hafnium zirconium vanadium nitride (Hf2ZrVN4) (P3m1)
functional: r2SCAN meta-GGA
mass per unit volume: 10.49 g/cm³
mean NN distance: 2.207 Å
unit-cell edge length a: 3.068 Å
unit cell dimension c: 10.79 Å
mean bond length between the V site and its 6 nearest neighbours: 2.154 Å

Ba4Mn3TiO12 (R-3m)
functional: r²SCAN+U
bulk elastic modulus: 136 GPa

La4As2SSe2 (C2/m), -1% uniaxial strain along [010]
functional: HSE06 hybrid DFT
DOS within ~0.2 eV of EF: 0.228 states/eV per atom

zinc manganese tantalum oxide (Zn2MnTaO6) (P1)
functional: r²SCAN+U shifted to the HSE06 gap
long-wavelength refractive index: 2.15
electronic contribution to the dielectric constant: 4.64
real part of the complex refractive index at 589 nm: 2.23
double refraction at long wavelengths: 0.153
refractive-index anisotropy at 589 nm: 0.183
Abbe number: 20

Bi4Te3S3 (R3m), Te vacancy defect, 3a site, fractional coordinates 0, 0, 0.19, growth limit where the defect forms most readily
functional: r²SCAN+rVV10 with HSE06 band edges
remark: further charges may be stable
formation energy (charge +2, Fermi level at VBM): -0.26 eV
formation energy (charge +1, Fermi level at VBM): 0.47 eV
formation energy (charge 0, Fermi level at VBM): 1.19 eV

La4BiSb2As (P2/m)
functional: r²SCAN+rVV10
mean energy of the filled arsenic 4s states measured from the Fermi level: -9.79 eV
per-atom electron population of the occupied As(4p) states: 3.9
mean energy of the filled arsenic 4p states measured from the Fermi level: -1.79 eV

hafnium telluride (HfTe4) (P4/mcc)
functional: PBEsol + spin-orbit coupling
TCR at room temperature: 0.34 % per K
77 K resistivity: 13 μΩ·cm
ρ_wire (8 nm, 300 K, best of three axes): 80 μΩ·cm
300 K current-weighted mean free path of conduction electrons: 8.0 nm
Drude relaxation time at room temperature: 15 fs
carrier thermal conductivity at room temperature according to the Wiedemann–Franz law: 11 W/(m K)

potassium copper neptunium sulfide (KCuNpS3) (Cmcm)
functional: r2SCAN meta-GGA
magnetic moment per atom: 0.50 μB/atom

magnesium zinc sulfide (MgZnS2) (Pna21)
functional: B3LYP
remark: without LO-TO splitting
ω_max(Γ): 349 cm^-1

Ag2CdSiS4 (Pmn21), -1.2% isotropic strain within the (010) plane
functional: r2SCAN meta-GGA
lowest zone-center optical phonon frequency (negative if imaginary): 29.93 cm^-1
ε∞ (isotropic average): 5.785
n∞ (orientational average): 2.405

Ba(BF4)F (Amm2)
functional: r2SCAN meta-GGA
ΔHf: -3.63 eV atom⁻¹

PtAg4Au3 intermetallic (C2/m)
functional: r2SCAN meta-GGA
single-crystal elastic constant C46: -1.1 GPa

Zn2GeTe4 (I-42m), -1.5% axial strain in the [100] direction
functional: HSE06 hybrid DFT
lowest zone-center optical phonon frequency (negative if imaginary): 55.34 cm^-1

calcium manganese hafnium oxide (Ca2MnHfO6) (P21/c)
functional: r²SCAN+U
electron effective mass along the a axis: 0.59 m0
me*[010]: 0.63 m0
me* (⊥ ab): 3.2 m0

SrCaPtAu, (110) film, about 8 Å thick, with Pd for the outermost Au
functional: r2SCAN meta-GGA
remark: doubtful
DOS within ~0.2 eV of EF: 0.294 states/eV per atom

Ca3LaSn12 intermetallic (P4/mmm)
functional: r2SCAN meta-GGA
single-crystal elastic constant C11: 81.4 GPa
single-crystal elastic constant C12: 38.0 GPa
single-crystal elastic constant C13: 36.9 GPa
single-crystal elastic constant C33: 80.8 GPa
single-crystal elastic constant C44: 31.5 GPa
single-crystal elastic constant C66: 31.6 GPa